SrAgRhH6 [F-43m] by HSE06+BSE → n(589 nm) with excitonic effects 2.400
monoclinic Lu2SiGeO7 [Cm, #8] by HSE06+BSE → n(589 nm) with excitonic effects 1.875
cubic Rb3RhH6 [Fm-3m, #225], at 1.5 GPa by HSE06+BSE → n(589 nm) with excitonic effects 2.010
cubic BaSnO3 by G0W0+BSE → n(589 nm) with excitonic effects 2.093; vs measured: refractive index = 2.35 (cubic perovskite, single crystal, at 355 nm)
hexagonal NaLuO2 [P63/mmc, #194] by HSE06+BSE → n(589 nm) with excitonic effects 1.946
SrGa4O7 [C2/c], -0.75% uniaxial strain along [010] by HSE06+BSE → n(589 nm) with excitonic effects 1.834
tetragonal NaCaIrH6 [P4/nmm, #129], +0.8% biaxial strain in the (001) plane by HSE06+BSE → n(589 nm) with excitonic effects 2.124
tetragonal CsRb3Pd2H8 [P-4, #81], at 4 GPa by HSE06+BSE → n(589 nm) with excitonic effects 2.066
Li2H6PtO6 [P-3], -0.75% biaxial strain in the (0001) plane by G0W0+BSE → n(589 nm) with excitonic effects 1.818
rhombohedral Al6N5As [R3, #146] by HSE06+BSE → n(589 nm) with excitonic effects 2.441
gamma′-GaSe [R-3m, #166], -4.5% biaxial strain in the (0001) plane by HSE06+BSE → n(589 nm) with excitonic effects 2.972; vs measured: unstrained GaSe (phase not stated): refractive index = 2.6 (mid-infrared)
spinel ZnGa2O4 [Fd-3m], -1.5% uniaxial strain along [111] by HSE06+BSE → n(589 nm) with excitonic effects 2.017; vs measured: unstrained ZnGa2O4 (spinel, Fd-3m): refractive index = 1.948 (single crystal, at 600 nm, ellipsometry)
A-type Y2O3 [P-3m1], -2% uniaxial strain along [11-20] by HSE06+BSE → n(589 nm) with excitonic effects 2.162; vs measured: unstrained Y2O3 (Ia-3): refractive index = 1.87 (at 5000 nm)
TeO2 [Pmc21] by HSE06+BSE → n(589 nm) with excitonic effects 2.415; vs measured: TeO2 (phase not stated): refractive index = 2.35 (visible)